Calculated properties

formula, method, remark, threshold shift [V], added thickness [Å], energy per cation from its crystalline oxide [eV]
amorphous SiO2/largely crystalline HfO2 with an oxide layer of Eu, DFT-r2SCAN, a learned potential made the glass, -0.406, 2.740, -0.156
"amorphous SiO₂/HfO₂ with a mixed-oxide dipole layer (75% Dy, 25% Mo)", DFT-r2SCAN, a learned potential made the glass, -0.325, 3.01, -0.137